compound, space group, case, theory, remark, result
Zn2SnPbSb4, "I-4, #82", at 6 GPa, PBEsol, -, softest optical mode frequency at q = 0 (negative if unstable) 10.88 1/cm
Ir2InPb, "P4/mmm, #123", -, RPA@r²SCAN, -, formation energy per atom 0.2 eV/atom
β-sodium disulfide, "P63/mmc, #194", electrons, r²SCAN with spin–orbit coupling, -, Seebeck coefficient S at T = 600 K and doping concentration 1e+18 cm⁻³ -516 uV/K; Seebeck coefficient S at T = 600 K and doping concentration 1e+19 cm⁻³ -320 uV/K; Seebeck coefficient S at T = 600 K and doping concentration 1e+20 cm⁻³ -144 uV/K
SrIrZnSn2, P4/nmm, -, r2SCAN, -, Fermi-level DOS projected onto Sr 4d orbitals (per eV per Sr atom) 0.35; Fermi-level DOS projected onto Ir 5d orbitals (per eV per Ir atom) 0.56; Fermi-level DOS projected onto Zn 3d orbitals (per eV per Zn atom) 0.008; Fermi-level DOS projected onto Sn 5s orbitals (per eV per Sn atom) 0.038; Fermi-level DOS projected onto Sn 5p orbitals (per eV per Sn atom) 0.41
Na3SrB5O10, "P-1, #2", -, r2SCAN, -, electron Fröhlich parameter α_e 3.94; e⁻ polaron binding energy 193 meV; conduction-band polaron mass 1.4 mₑ; hole Fröhlich coupling constant 14.4; average longitudinal optical (LO) phonon energy 46 meV
SrRhGeSi2, "I4mm, #107", -, SCAN+rVV10, -, "near-Fermi-level density of states (DOS, window half-width ≈ 0.2 eV) 0.346 states/eV per atom"
ScIr2 on β-Ga2O3(001), -, -, r2SCAN, -, interface energy -0.94 J/m²
BaPtV2O8, "P-3, #147", -, r²SCAN shifted to the HSE06 gap, -, long-wavelength index of refraction 2.17; ε_inf 4.69; refractive index at a wavelength of 589 nm 2.26; Δn(λ → ∞) 0.012; Δn at 589 nm 0.040; Abbe number (ν_d) 17
Na2Ti2Bi2O, "I4/mmm, #139", -, r2SCAN, -, magnitude of the Ti spin magnetic moment with spin-orbit coupling 0.60 μ_B
CsHg2InCl8, "P-1, #2", -, r²SCAN+rVV10, -, indium 5p occupation number per atom 1.4; chlorine 3p occupation number per atom 5.5; band center ε_3p − E_VBM of occupied Cl states -1.48 eV
κ-alumina, -, electrons, r²SCAN with spin–orbit coupling, -, Seebeck coefficient S at T = 600 K and doping concentration 1e+18 cm⁻³ -463 uV/K; Seebeck coefficient S at T = 600 K and doping concentration 1e+19 cm⁻³ -268 uV/K; Seebeck coefficient S at T = 600 K and doping concentration 1e+20 cm⁻³ -102 uV/K
WS2, P-6m2, "F on S's site, site 2h at 1/3 2/3 0.08", r²SCAN+rVV10 with HSE06 band edges, -, (+/0) CTL above the VBM 0.75 eV; (+/0) CTL below the CBM 0.93 eV; (0/-) CTL above the VBM 1.41 eV; (0/-) CTL below the CBM 0.27 eV
MgRhSb, "F-43m, #216", -, r2SCAN, -, reflectance trough wavelength 620 nm; dip reflectance 44 %
Re2IrNi3Ga2, P-4m2, -, HSE06, doubtful: it includes the strain energy of another functional's geometry, formation energy per atom 0.1 eV/atom
Cu2HgSiSe2S2, Fmm2, P on Si's site, r²SCAN with HSE06 band edges, -, (+/0) CTL above the VBM 1.30 eV; (+/0) CTL below the CBM 0.01 eV
polar orthorhombic hafnium oxide, "Pca21, #29", C substituting for Hf (C_Hf), r²SCAN with HSE06 band edges, further charges may be stable, (+/0) CTL above the VBM 1.05 eV; (+/0) CTL below the CBM 5.04 eV; (0/2-) CTL above the VBM 4.06 eV; (0/2-) CTL below the CBM 2.02 eV
CsYTe3O8, "R-3, #148", on the r2SCAN structure, G0W0@PBE, -, theoretical smallest valence-to-conduction band separation at the same k-point 5.14 eV
Sc2I2Cl, C2/m, -, r²SCAN+rVV10, -, average Bader volume per Sc atom 16.7 Å^3; average Bader volume per I atom 46.7 Å^3; average Bader volume per Cl atom 29.5 Å^3
NaEuAs2O7, "C2, #5", -, r2SCAN, -, V/N 15 Å³/atom
inverse Heusler Fe2CoGe, -, -, PBEsol, -, electronic mean free path λ at T = 300 K weighted by contribution to the current 11 nm; conductivity spin polarization (σ_maj − σ_min)/(σ_maj + σ_min) 71 %
Zr5Te8, "C2/m, #12", "(20-1) slab, top layer Zr, then 4 Te", r²SCAN+rVV10, -, vacuum work function 2.9 eV
YMg2Ga3, "P-3m1, #164", -, r2SCAN, -, Y-site V_zz -1.86 ×10²¹ V/m²; asymmetry parameter of the electric field gradient at Y 0.00; Mg-site V_zz 0.75 ×10²¹ V/m²; asymmetry parameter of the electric field gradient at Mg 0.00; Mg NQCC (absolute value) 3.59 MHz; highest Mg NQR frequency 1.08 MHz
Ti5AlTe2, "I4/mcm, #140", -, r2SCAN, -, shear elastic modulus 61.1 GPa; elastic modulus (E) 157 GPa; Poisson ratio 0.29; mass density 6.12 g cm⁻³; bulk modulus 122 GPa; universal anisotropy index (5G_V/G_R + K_V/K_R − 6) 0.21
Hf2ZrPtAu2Al3, "Amm2, #38", -, r2SCAN, -, gold 5d occupation number per atom 9.4; occupied Au 5d band center relative to the Fermi level -5.85 eV; aluminum 3p occupation number per atom 2.5; occupied Al 3p band center relative to the Fermi level -3.51 eV
LaNiO2(O2), P-1, at 300 K, r²SCAN+U, -, cubic anharmonicity of the forces at classical thermal amplitudes as a percentage of the harmonic term 17; percentage share of four-phonon interactions in the scattering of heat-conducting phonons 7; percent of lattice heat conduction due to interband phonon tunneling 3
Ba2Zn3Al, Fmmm, -, r2SCAN, -, barium 5p occupation number per atom 6.0; occupied Ba 5p band center relative to the Fermi level -13.90 eV; zinc 3d occupation number per atom 10; occupied Zn 3d band center relative to the Fermi level -7.32 eV; aluminum 3p occupation number per atom 3.5; occupied Al 3p band center relative to the Fermi level -1.43 eV
WPtS2Se2, "Pm, #6", -, vdW-DF-cx, -, "near-Fermi-level density of states (DOS, window half-width ≈ 0.2 eV) 0.596 states/eV per atom"
NdIr5, "P6/mmm, #191", -, r2SCAN, -, DOS at the Fermi level (SOC included) 1.07 per eV per atom
PdZr2S4, "Fd-3m, #227", -, r2SCAN, -, asymmetry parameter of the electric field gradient at S 0.00; S NQCC (absolute value) 4.04 MHz; highest S NQR frequency 2.02 MHz
AgPdSnSe4, "Imma, #74", -, HSE06, -, theoretical energy gap 0.0 eV
Ti6C5, "C2/m, #12", -, vdW-DF3-opt1, -, theoretical energy gap 0.0 eV
"glassy iron-tantalum-boron (78 at.% Fe, 9 at.% Ta and 13 at.% B)", -, -, r2SCAN, a learned potential made the glass; this method failed its lab check, κ_lat at T = 300 K 0.75 W m-1 K-1